{"formula": "NaO₆SbW", "sg": "Imma, orthorhombic", "xc": "r2SCAN meta-GGA", "calculated least direct gap with spin-orbit coupling [eV]": 3.33}
{"formula": "N₃Na₄Ta", "sg": "Ibca, orthorhombic", "xc": "r2SCAN meta-GGA", "calculated least direct gap with spin-orbit coupling [eV]": 2.13}
{"formula": "IrP₂S₇Tl", "sg": "C2, monoclinic", "xc": "r2SCAN meta-GGA", "calculated least direct gap with spin-orbit coupling [eV]": 1.84}
{"formula": "BiO₃Sb", "sg": "C2/c, monoclinic", "xc": "r2SCAN meta-GGA", "calculated least direct gap with spin-orbit coupling [eV]": 1.99}
{"formula": "Ac₃CeCs₃S₈", "sg": "R3̄m, rhombohedral", "xc": "r2SCAN+rVV10", "calculated least direct gap with spin-orbit coupling [eV]": 1.39}
{"formula": "Na2Cu2ThSe4", "sg": "C2/m", "xc": "r2SCAN meta-GGA", "calculated least direct gap with spin-orbit coupling [eV]": 1.00}
{"formula": "SbTeCl", "sg": "P63mc", "xc": "r2SCAN+rVV10", "calculated least direct gap with spin-orbit coupling [eV]": 0.95}
{"formula": "chalcopyrite lithium indium telluride", "expt.": "band gap = 1.46 eV (chalcopyrite)", "xc": "r2SCAN+rVV10", "calculated least direct gap with spin-orbit coupling [eV]": 1.68}
{"formula": "Ag₅BiO₄", "sg": "P2₁/c, monoclinic", "xc": "r2SCAN meta-GGA", "calculated least direct gap with spin-orbit coupling [eV]": 1.79}
{"formula": "Bi₆MgO₁₆S₂", "sg": "C2, monoclinic", "xc": "r2SCAN meta-GGA", "calculated least direct gap with spin-orbit coupling [eV]": 3.28}
{"formula": "CsKNaSb", "sg": "P3̄m1, trigonal", "xc": "r2SCAN+rVV10", "calculated least direct gap with spin-orbit coupling [eV]": 0.70}
{"formula": "AsCuSe₃Sn", "sg": "P2₁/m, monoclinic", "xc": "r2SCAN meta-GGA", "calculated least direct gap with spin-orbit coupling [eV]": 0.58}
{"formula": "Cs₃InSb₂", "sg": "Ibam, orthorhombic", "xc": "r2SCAN+rVV10", "calculated least direct gap with spin-orbit coupling [eV]": 0.95}
{"formula": "Ac₂MgO₆Pb", "sg": "P2₁/c, monoclinic", "xc": "r2SCAN meta-GGA", "calculated least direct gap with spin-orbit coupling [eV]": 2.92}
{"formula": "BiCl₆Lu", "sg": "C2, monoclinic", "xc": "r2SCAN+rVV10", "calculated least direct gap with spin-orbit coupling [eV]": 3.35}
{"formula": "BaAuSbTe3", "sg": "P21/m", "xc": "r2SCAN+rVV10", "calculated least direct gap with spin-orbit coupling [eV]": 0.43}